| Formula | Symmetry | Functional | Result |
|---|---|---|---|
| CaRh2GeSi | P4/nmm | DFT (r2SCAN) | resistivity times mean free path along worst axis 47.0 ×10⁻¹⁶ Ω m² |
| monoclinic HfMoSb4 | Cm | DFT (r2SCAN) | resistivity times mean free path along worst axis 947 ×10⁻¹⁶ Ω m² |
| rhombohedral Ti3TaFe8 | R3m | DFT (r2SCAN) | resistivity times mean free path along worst axis 15.0 ×10⁻¹⁶ Ω m²; spin polarisation of current 4 % |
| Y2Pd3Ge5 | Ibam | DFT (r2SCAN) | resistivity times mean free path along worst axis 43.1 ×10⁻¹⁶ Ω m² |
| tetragonal CaMgAl3 | I-4m2 | DFT (r2SCAN) | resistivity times mean free path along worst axis 46.0 ×10⁻¹⁶ Ω m² |
| hexagonal ZrPtGa | P-62c | DFT (r2SCAN) | resistivity times mean free path along worst axis 83.8 ×10⁻¹⁶ Ω m² |
| rhombohedral AgAl6 | R-3 | DFT (r2SCAN) | resistivity times mean free path along worst axis 8.25 ×10⁻¹⁶ Ω m² |
| orthorhombic Sc3IrGaAl2Ge2 | Amm2 | DFT (r2SCAN) | resistivity times mean free path along worst axis 36.6 ×10⁻¹⁶ Ω m² |
| tetragonal YAgIn3 | I4mm | DFT (r2SCAN) | resistivity times mean free path along worst axis 61.2 ×10⁻¹⁶ Ω m² |
| orthorhombic CaPd3Ga5 | Cmcm | DFT (r2SCAN) | resistivity times mean free path along worst axis 38.2 ×10⁻¹⁶ Ω m² |
| orthorhombic La3Rh2Sn7 | Cmmm | DFT (r2SCAN) | resistivity times mean free path along worst axis 43.9 ×10⁻¹⁶ Ω m² |
| hexagonal Y3NiAl5 | P-62m | DFT (r2SCAN) | resistivity times mean free path along worst axis 29.6 ×10⁻¹⁶ Ω m² |